DFT results

[r²SCAN+SOC] CaFeRuB2 (I-4m2, #119): spin magnetization = 0.32 T
[r²SCAN+SOC] CaCu5-type LaNi5: spin magnetization = 0.25 T
[r²SCAN+SOC] V2CrRu3 (Cmmm, #65): spin magnetization = 0.54 T
[r²SCAN+SOC] Fe3Au2 (I4/mmm, #139): spin magnetization = 1.45 T
[r²SCAN+SOC] Ag2PdF7 (C2/c, #15): spin magnetization = 0.08 T
[r²SCAN+SOC] CoNi (Pnma, #62): spin magnetization = 1.41 T; vs experiment: Co0.5Ni0.5 (alloy, Fm-3m): saturation moment per atom 1.14 μB
[r²SCAN+SOC] FeGe (C2/m, #12): spin magnetization = 0.94 T; vs experiment: FeGe (B20, P213): saturation moment per atom 0.5 μB (bulk, field-saturated helimagnet)
[r²SCAN+SOC] Fe3Pt (I4/mmm, #139): spin magnetization = 2.06 T; vs experiment: Fe3Pt (Cu3Au (L1_2) type, ordered, Pm-3m): saturation moment per atom 2.2 μB (extrapolated to 0 K, magnetization)
[r²SCAN+SOC] Nb4FeRu5 (C2/m, #12): spin magnetization = 0.15 T
[r²SCAN+SOC] Hf6FeSi2 (P-62m): spin magnetization = 0.16 T
[r²SCAN+SOC] Mn3Co4As (I4/mmm, #139): spin magnetization = 1.76 T
[r²SCAN+SOC] Na2Cu7O2(SeO3)4Cl4 (P-1, #2): spin magnetization = 0.07 T
[r²SCAN+SOC] Ni3Pt (Cmcm, #63): spin magnetization = 0.66 T; vs experiment: Ni0.75Pt0.25 (alloy): saturation moment per atom 0.44 μB
[r²SCAN+SOC] RhCu (R-3m, #166): spin magnetization = 0.19 T
[r²SCAN+SOC] Fe6Pd5Pt (Immm): spin magnetization = 1.49 T
[r²SCAN+SOC] Y2FeNi9 (Cmmm, #65): spin magnetization = 0.44 T
[r²SCAN+SOC] Y2V2Fe15 (R-3m, #166): spin magnetization = 1.43 T
[r²SCAN+SOC] Ta2VCo9 (P4/mmm, #123): spin magnetization = 0.47 T
[r²SCAN+SOC] Na2CeMnCl8 (P2/m): spin magnetization = 0.19 T
[r²SCAN+SOC] Mn3Ni (P63/mmc, #194): spin magnetization = 0.79 T
[r²SCAN+SOC] Zr4MnZn3 (P4/mmm, #123): spin magnetization = 0.14 T
[r²SCAN+SOC] NiPdAg (P4/nmm): spin magnetization = 0.26 T
[r²SCAN+SOC] RbSrCrO4 (P21/m, #11): spin magnetization = 0.09 T
[r²SCAN+SOC] TiMnFeSn (F-43m, #216): spin magnetization = 0.91 T